Heusler ScCu2In (space group Fm-3m) by DFT-PBEsol => average DOS within approximately ±0.2 eV of the Fermi level 0.362 states/eV per atom, ⟨vF⟩ 6.084 10⁵ m/s, G_Hill 51.47 GPa, polycrystalline Young's modulus (Hill) 133.8 GPa, single-crystal elastic constant C11 146.9 GPa, single-crystal elastic constant C12 93.55 GPa
Ni4Rh5H3 (space group Immm) by DFT-r2SCAN => magnetization M 0.63 μ_B/atom
K4BrF3 (space group Pm-3m) by DFT-PBEsol => mean electronic dielectric constant ε∞ 2.141, isotropically averaged refractive index n(λ → ∞) 1.463, optical anisotropy Δn (ne − no) 0.000
Ga2 La1 Rh3 (space group P6/mmm) by r²SCAN+rVV10 => majority-minus-minority spin polarisation of the current 0.0 %, r.m.s. velocity on the Fermi surface 6.01 10⁵ m/s, smallest principal value of the plasma frequency tensor 3.38 eV, resistivity–MFP product 11.4 10⁻¹⁶ Ω m², best-axis ρλ product 5.6 10⁻¹⁶ Ω m², product of bulk resistivity and mean free path along the least favourable axis 24.3 10⁻¹⁶ Ω m²
Ba2 O4 Th1 (space group Pbam) by DFT-r2SCAN => density ρ 7.01 g/cc, ΔE vs. competing phases -19 meV atom⁻¹, cohesive energy 6.44 eV atom⁻¹
Cs4 Mo1 O12 Re2 (space group I-42d) by r²SCAN, of the electrons alone, at long wavelengths => refraction index 1.563, linear birefringence 0.007
Cl1 O2 Pb1 Y1 (space group I4mm) by DFT-HSE06 => calculated minimum direct energy gap 4.34 eV
Pb2 Te3 Zn1 (space group P-3m1) by DFT-PBEsol => single-crystal elastic constant C33 74.01 GPa, single-crystal elastic constant C44 20.89 GPa, νH 0.360, speed of sound (longitudinal, polycrystalline) 2.937 km s⁻¹, polycrystalline transverse sound velocity 1.373 km s⁻¹, θD^el 148.8 K